FePd$_{7}$Cu$_{4}$ (P$\bar{3}$m1, trigonal) by r2SCAN -> formation enthalpy -0.10 eV atom⁻¹
Cu2GeSiAs4 (I-4) by r2SCAN -> formation enthalpy -0.03 eV atom⁻¹
Ir$_{2}$CuAl (Fm$\bar{3}$m, cubic) by WC (remark: doubtful: it includes the strain energy of another functional's geometry) -> formation enthalpy -0.33 eV atom⁻¹
MoIr$_{2}$Co (Ama2, orthorhombic) by PBEsol -> formation enthalpy -0.26 eV atom⁻¹